Q: What does r²SCAN+rVV10 give for C10H8Br2Cl2CuN2 (P21/c)?
A: The magnetic moment is 1.0 μB/formula unit.